Computed values

With r2SCAN, we obtain for cubic palladium oxide (PdO) (Fm$\bar{3}$m) a unit-cell volume (Z = 4) of 91.68 Å³ and a volume per atom of 11.46 Å³.
With LDA, we obtain for cubic zirconium germanide (ZrGe) (Fm$\bar{3}$m) a unit cell volume (8 atoms) of 154.3 Å³ and a volume per atom of 19.28 Å³.